DFT-r2SCAN predicts that Ca4CeN4 in C2/m has a vibrational entropy S_vib at T = 50 K of 10.8 J/(mol K), a vibrational entropy S_vib at T = 100 K of 49.5 J/(mol K), a vibrational entropy S_vib at T = 200 K of 139.5 J/(mol K), a vibrational entropy S_vib at T = 298 K of 211.5 J/(mol K), a vibrational entropy S_vib at T = 600 K of 356.4 J/(mol K) and a vibrational entropy S_vib at T = 1000 K of 468.0 J/(mol K).
DFT-r2SCAN gives Zn3FeCr8S16 in R3m, No. 160 a vibrational entropy S_vib at T = 50 K of 36 J/(mol K), a vibrational entropy S_vib at T = 100 K of 160 J/(mol K), a vibrational entropy S_vib at T = 200 K of 448 J/(mol K), a vibrational entropy S_vib at T = 298 K of 678 J/(mol K), a vibrational entropy S_vib at T = 600 K of 1134 J/(mol K) and a vibrational entropy S_vib at T = 1000 K of 1484 J/(mol K).
r²SCAN+U predicts that LiYMo3O8 in P3m1, No. 156 has a vibrational entropy S_vib at T = 50 K of 16 J/(mol K), a vibrational entropy S_vib at T = 100 K of 56 J/(mol K), a vibrational entropy S_vib at T = 200 K of 150 J/(mol K), a vibrational entropy S_vib at T = 298 K of 235 J/(mol K), a vibrational entropy S_vib at T = 600 K of 429 J/(mol K) and a vibrational entropy S_vib at T = 1000 K of 586 J/(mol K).
DFT-r2SCAN gives ZnCr2Se2S2 in F-43m, No. 216 a vibrational entropy S_vib at T = 50 K of 14.0 J/(mol K), a vibrational entropy S_vib at T = 100 K of 54.6 J/(mol K), a vibrational entropy S_vib at T = 200 K of 135.8 J/(mol K), a vibrational entropy S_vib at T = 298 K of 196.0 J/(mol K), a vibrational entropy S_vib at T = 600 K of 311.5 J/(mol K) and a vibrational entropy S_vib at T = 1000 K of 399.7 J/(mol K).